DFT results

Crystal, Symmetry, Method, Remark, Total spin moment [μB per formula unit]
CaYMg, "P4/nmm, no. 129", r2SCAN, -, 0.00
BaAgIn2Sn, "I4mm, no. 107", r2SCAN, -, 0.00
Ge(SeO3)2, "P21/c, no. 14", r²SCANh, -, 0.00
Rh3Te2, "Cmcm, no. 63", PBE, -, 0.00
HgFe2Cl8, C2/m, r²SCAN+U+rVV10, -, 0.00
Pt3Ga2GeSi3, "Pcca, no. 54", r2SCAN, -, 0.00
thallium cobalt trichloride (TlCoCl3), "Pm-3m, no. 221", r²SCAN+U, -, 0.00
Co5Ni2, "C2/m, no. 12", WC, -, 9.41
NaMn4AsSe3, "P4mm, no. 99", r²SCAN+rVV10, -, 0.00
K2RhF6, P-3m1, AM05, other calculations of this phase find no net moment, 0.99
ScNb2AlB4, "P63/mmc, no. 194", r2SCAN, -, 0.00
Rb12GaGe4NbS18, Cm, r²SCAN+rVV10, -, 0.00